Calculated properties

Sn4Zn3MgSr2 (P-4m2, tetragonal); DFT (r2SCAN); free-carrier plasma energy without interband screening: 4.48 eV; lowest of the three principal unscreened plasma energies: 1.30 eV; lowest plasmon frequency: 12.05 eV; absorptance averaged over the solar spectrum in the opaque limit: 45 %; daylight transmittance of a 10 nm film: 17 %; spectral width of the hyperbolic regime: 0.76 eV
Ca2RhSb2 (C2/m); r2SCAN+rVV10; free-carrier plasma energy without interband screening: 2.68 eV; lowest of the three principal unscreened plasma energies: 2.20 eV; lowest plasmon frequency: 13.94 eV; absorptance averaged over the solar spectrum in the opaque limit: 56 %; daylight transmittance of a 10 nm film: 37 %; spectral width of the hyperbolic regime: 0.00 eV
Sc5ON4 (Immm); DFT (r2SCAN); free-carrier plasma energy without interband screening: 4.12 eV; lowest of the three principal unscreened plasma energies: 3.60 eV; lowest plasmon frequency: 1.70 eV; interband absorption edge: 2.88 eV; transparency window width above the plasmon energy: 1.18 eV; absorptance averaged over the solar spectrum in the opaque limit: 56 %
NiLa (Cmcm, orthorhombic); DFT (r2SCAN); free-carrier plasma energy without interband screening: 4.53 eV; lowest of the three principal unscreened plasma energies: 3.41 eV; lowest plasmon frequency: 10.49 eV; Q_LSP (−ε′/ε″) at 633 nm: 0.10; absorptance averaged over the solar spectrum in the opaque limit: 40 %; daylight transmittance of a 10 nm film: 21 %
Cu4RhCa (F-43m, cubic); DFT (r2SCAN); free-carrier plasma energy without interband screening: 3.52 eV; lowest plasmon frequency: 8.84 eV; Q_LSP (−ε′/ε″) at 633 nm: 0.48; absorptance averaged over the solar spectrum in the opaque limit: 35 %; daylight transmittance of a 10 nm film: 21 %; avg. Im ε_inter for λ from 800 to 2500 nm: 49
BaZnInGa2 (Imm2); DFT (r2SCAN); free-carrier plasma energy without interband screening: 5.14 eV; lowest of the three principal unscreened plasma energies: 4.10 eV; lowest plasmon frequency: 11.28 eV; Q_LSP (−ε′/ε″) at 633 nm: 0.14; absorptance averaged over the solar spectrum in the opaque limit: 39 %; daylight transmittance of a 10 nm film: 21 %
Mg2Ba3 (P-3m1, trigonal); DFT (r2SCAN); free-carrier plasma energy without interband screening: 2.53 eV; lowest plasmon frequency: 7.19 eV; Q_LSP (−ε′/ε″) at 633 nm: 0.03; absorptance averaged over the solar spectrum in the opaque limit: 47 %; daylight transmittance of a 10 nm film: 42 %; spectral width of the hyperbolic regime: 0.00 eV
RhMo (P4/mmm, tetragonal); DFT (r2SCAN); free-carrier plasma energy without interband screening: 7.49 eV; lowest of the three principal unscreened plasma energies: 7.11 eV; lowest plasmon frequency: 10.00 eV; Q_LSP (−ε′/ε″) at 633 nm: 0.10; absorptance averaged over the solar spectrum in the opaque limit: 31 %; daylight transmittance of a 10 nm film: 9 %
Ga12AuCa2 (P4/mmm, tetragonal); DFT (r2SCAN); free-carrier plasma energy without interband screening: 4.73 eV; lowest of the three principal unscreened plasma energies: 2.01 eV; lowest plasmon frequency: 13.67 eV; absorptance averaged over the solar spectrum in the opaque limit: 36 %; daylight transmittance of a 10 nm film: 14 %; spectral width of the hyperbolic regime: 0.00 eV
Ga2Ba2Ge (C2/m, monoclinic); DFT (r2SCAN); free-carrier plasma energy without interband screening: 2.36 eV; lowest of the three principal unscreened plasma energies: 1.57 eV; lowest plasmon frequency: 10.63 eV; absorptance averaged over the solar spectrum in the opaque limit: 54 %; daylight transmittance of a 10 nm film: 31 %; spectral width of the hyperbolic regime: 0.00 eV
Al4Ni2ScLa (Amm2, orthorhombic); DFT (r2SCAN); free-carrier plasma energy without interband screening: 3.36 eV; lowest of the three principal unscreened plasma energies: 2.62 eV; lowest plasmon frequency: 14.37 eV; absorptance averaged over the solar spectrum in the opaque limit: 44 %; daylight transmittance of a 10 nm film: 23 %; spectral width of the hyperbolic regime: 0.00 eV
Sn2AlBa2 (Ibam, orthorhombic); DFT (r2SCAN); free-carrier plasma energy without interband screening: 2.68 eV; lowest of the three principal unscreened plasma energies: 1.31 eV; lowest plasmon frequency: 10.60 eV; absorptance averaged over the solar spectrum in the opaque limit: 59 %; daylight transmittance of a 10 nm film: 35 %; spectral width of the hyperbolic regime: 0.00 eV
Sn2Ga6In (C2/m, monoclinic); DFT (r2SCAN); free-carrier plasma energy without interband screening: 5.43 eV; lowest of the three principal unscreened plasma energies: 4.71 eV; lowest plasmon frequency: 13.04 eV; Q_LSP (−ε′/ε″) at 633 nm: 0.83; absorptance averaged over the solar spectrum in the opaque limit: 21 %; daylight transmittance of a 10 nm film: 10 %
GaY4Te2Se (P2/m, monoclinic); r2SCAN+rVV10; free-carrier plasma energy without interband screening: 3.30 eV; lowest of the three principal unscreened plasma energies: 3.00 eV; lowest plasmon frequency: 15.49 eV; absorptance averaged over the solar spectrum in the opaque limit: 60 %; daylight transmittance of a 10 nm film: 50 %; spectral width of the hyperbolic regime: 0.00 eV
Rh5Mg4Sc (P4/mmm, tetragonal); DFT (r2SCAN); free-carrier plasma energy without interband screening: 6.13 eV; lowest of the three principal unscreened plasma energies: 5.52 eV; lowest plasmon frequency: 14.43 eV; Q_LSP (−ε′/ε″) at 633 nm: 0.37; absorptance averaged over the solar spectrum in the opaque limit: 34 %; daylight transmittance of a 10 nm film: 34 %
rock salt samarium bismuthide; r2SCAN+rVV10; free-carrier plasma energy without interband screening: 2.36 eV; lowest plasmon frequency: 12.73 eV; absorptance averaged over the solar spectrum in the opaque limit: 58 %; daylight transmittance of a 10 nm film: 33 %; avg. Im ε_inter for λ from 800 to 2500 nm: 12
Au2Pd2V (I4/mmm, tetragonal); DFT (r2SCAN); free-carrier plasma energy without interband screening: 4.84 eV; Q_LSP (−ε′/ε″) at 633 nm: 0.40; absorptance averaged over the solar spectrum in the opaque limit: 32 %; daylight transmittance of a 10 nm film: 21 %; avg. Im ε_inter for λ from 800 to 2500 nm: 49
AlCu2La2 (C2/c, monoclinic); DFT (r2SCAN); free-carrier plasma energy without interband screening: 2.74 eV; lowest of the three principal unscreened plasma energies: 2.49 eV; lowest plasmon frequency: 11.89 eV; Q_LSP (−ε′/ε″) at 633 nm: 0.50; absorptance averaged over the solar spectrum in the opaque limit: 36 %; daylight transmittance of a 10 nm film: 26 %
Al8AgCa3 (R3m, rhombohedral); DFT (r2SCAN); free-carrier plasma energy without interband screening: 5.15 eV; lowest of the three principal unscreened plasma energies: 4.57 eV; lowest plasmon frequency: 13.39 eV; Q_LSP (−ε′/ε″) at 633 nm: 0.53; absorptance averaged over the solar spectrum in the opaque limit: 30 %; daylight transmittance of a 10 nm film: 21 %
SnAu4Ag3 (I4/mmm, tetragonal); DFT (r2SCAN); free-carrier plasma energy without interband screening: 6.98 eV; lowest of the three principal unscreened plasma energies: 5.96 eV; Q_LSP (−ε′/ε″) at 633 nm: 1.3; absorptance averaged over the solar spectrum in the opaque limit: 22 %; daylight transmittance of a 10 nm film: 32 %; spectral width of the hyperbolic regime: 0.00 eV
AgY2Si3 (Imm2, orthorhombic); DFT (r2SCAN); free-carrier plasma energy without interband screening: 3.84 eV; lowest of the three principal unscreened plasma energies: 3.07 eV; lowest plasmon frequency: 14.99 eV; absorptance averaged over the solar spectrum in the opaque limit: 47 %; daylight transmittance of a 10 nm film: 27 %; spectral width of the hyperbolic regime: 0.00 eV
Mg3Pt2 (C2/m); DFT (r2SCAN); free-carrier plasma energy without interband screening: 5.55 eV; lowest of the three principal unscreened plasma energies: 5.26 eV; lowest plasmon frequency: 14.57 eV; Q_LSP (−ε′/ε″) at 633 nm: 1.0; absorptance averaged over the solar spectrum in the opaque limit: 26 %; daylight transmittance of a 10 nm film: 30 %
LaAgAl3 (Cmcm); DFT (r2SCAN); free-carrier plasma energy without interband screening: 4.30 eV; lowest of the three principal unscreened plasma energies: 3.90 eV; lowest plasmon frequency: 12.89 eV; Q_LSP (−ε′/ε″) at 633 nm: 0.09; absorptance averaged over the solar spectrum in the opaque limit: 40 %; daylight transmittance of a 10 nm film: 22 %
IrPd2Pt3 (C2/m); DFT (r2SCAN); free-carrier plasma energy without interband screening: 4.95 eV; lowest of the three principal unscreened plasma energies: 4.24 eV; Q_LSP (−ε′/ε″) at 633 nm: 1.2; absorptance averaged over the solar spectrum in the opaque limit: 19 %; daylight transmittance of a 10 nm film: 16 %; spectral width of the hyperbolic regime: 0.00 eV
Hf2GaTe4 (C2/m, monoclinic); r2SCAN+rVV10; free-carrier plasma energy without interband screening: 2.94 eV; lowest of the three principal unscreened plasma energies: 1.87 eV; lowest plasmon frequency: 0.85 eV; transparency window width above the plasmon energy: 0.00 eV; absorptance averaged over the solar spectrum in the opaque limit: 61 %; daylight transmittance of a 10 nm film: 48 %
CoV3Zr2 (R-3m, rhombohedral); DFT (r2SCAN); free-carrier plasma energy without interband screening: 2.78 eV; lowest of the three principal unscreened plasma energies: 2.68 eV; lowest plasmon frequency: 9.57 eV; Q_LSP (−ε′/ε″) at 633 nm: 0.25; absorptance averaged over the solar spectrum in the opaque limit: 36 %; daylight transmittance of a 10 nm film: 18 %
ScCoBi (F-43m); DFT (r2SCAN); free-carrier plasma energy without interband screening: 2.47 eV; lowest plasmon frequency: 14.77 eV; absorptance averaged over the solar spectrum in the opaque limit: 56 %; daylight transmittance of a 10 nm film: 29 %; avg. Im ε_inter for λ from 800 to 2500 nm: 14
Sn4Au3MgSr2 (P-4m2, tetragonal); DFT (r2SCAN); free-carrier plasma energy without interband screening: 4.37 eV; lowest of the three principal unscreened plasma energies: 3.55 eV; lowest plasmon frequency: 12.11 eV; absorptance averaged over the solar spectrum in the opaque limit: 43 %; daylight transmittance of a 10 nm film: 29 %; spectral width of the hyperbolic regime: 0.00 eV
SnIr2Ca2 (C2/c, monoclinic); DFT (r2SCAN); free-carrier plasma energy without interband screening: 1.91 eV; lowest of the three principal unscreened plasma energies: 1.26 eV; lowest plasmon frequency: 12.53 eV; absorptance averaged over the solar spectrum in the opaque limit: 53 %; daylight transmittance of a 10 nm film: 28 %; spectral width of the hyperbolic regime: 0.00 eV
Zn2Ir3 (R-3m, rhombohedral); DFT (r2SCAN); free-carrier plasma energy without interband screening: 5.22 eV; lowest of the three principal unscreened plasma energies: 2.57 eV; lowest plasmon frequency: 15.01 eV; Q_LSP (−ε′/ε″) at 633 nm: 0.30; absorptance averaged over the solar spectrum in the opaque limit: 33 %; daylight transmittance of a 10 nm film: 15 %
Pd8Zn2Al (C2/m); DFT (r2SCAN); free-carrier plasma energy without interband screening: 4.46 eV; lowest of the three principal unscreened plasma energies: 3.58 eV; Q_LSP (−ε′/ε″) at 633 nm: 0.41; absorptance averaged over the solar spectrum in the opaque limit: 36 %; daylight transmittance of a 10 nm film: 24 %; spectral width of the hyperbolic regime: 0.00 eV
InAu2Pd2 (C2/m, monoclinic); DFT (r2SCAN); free-carrier plasma energy without interband screening: 6.99 eV; lowest of the three principal unscreened plasma energies: 6.78 eV; Q_LSP (−ε′/ε″) at 633 nm: 0.53; absorptance averaged over the solar spectrum in the opaque limit: 31 %; daylight transmittance of a 10 nm film: 36 %; spectral width of the hyperbolic regime: 0.00 eV